Calculated properties

When Ta2Fe3S8 (Pbam, No. 55) is calculated with DFT (r2SCAN), the site moments (Ta) is -0.16 μB.

We ran DFT (r2SCAN) on Ba3Mn2O5 (Immm) (on the lattice of Ba3Cu2O5) and found that its density of states within about 0.2 eV of the Fermi level is 0.133 states/eV per atom, its spin polarisation near the Fermi level is 9.56 % and its largest spin moment on one atom is 3.249 μB.